DFT results

[r²SCAN+rVV10] KSrP (space group Pnma): average QTAIM atomic volume of K = 23.3 Å³, average QTAIM atomic volume of Sr = 23.8 Å³, average QTAIM atomic volume of P = 53.4 Å³